Computed values

A H interstitial (Hᵢ) in rhombohedral Sc₃RhO₆ [R3̄] was studied in the study of a defect (r²SCAN, against HSE06's band edges), where its defect formation energy at mid-gap under the most favorable growth conditions equals 2.02 eV.

Al-site Be (Be_{Al}) in trigonal AlSiCN [P3m1] was studied in the study of a defect (r²SCAN+rVV10, against HSE06's band edges, with one trapped carrier's self-interaction removed), where its defect formation energy at mid-gap under the most favorable growth conditions equals 0.59 eV.